With PBEsol, we obtain for zinc-blende GaAs (F-43m) a bulk modulus of 70 GPa. Measurements on it find a bulk modulus of 75.5 GPa (zincblende, 300 K).
With PBE, we obtain for RbKMg₂F₆ (#225) a bulk modulus of 66 GPa.
Calculations on Mg₂AgRh (#225) with PBEsol yield a bulk modulus of 99 GPa.